First-principles data

| crystal | symmetry | case | method | remark | result |
|---|---|---|---|---|---|
| BiIn3S4 | Cc | Ca on In's site | a hydrogen-like model (on r²SCAN+rVV10's band mass) | a hydrogen-like estimate | depth of the defect donor level from the conduction band edge (HSE06 hybrid functional) 0.01 eV; min(E_T − E_V, E_C − E_T) for the deepest defect level in HSE06 0.01 eV |
| Be₂PoTe | I4̄2d, no. 122 | Hᵢ | the study of a defect in HSE06 (with r²SCAN's lattice and size correction) | - | depth of the defect donor level from the conduction band edge (HSE06 hybrid functional) 1.87 eV; HSE06 defect acceptor level above the VBM 0.50 eV; min(E_T − E_V, E_C − E_T) for the deepest defect level in HSE06 0.50 eV; formation energy of interstitial H⁺ at the valence band maximum (HSE06, relative to H₂ gas) 1.69 eV |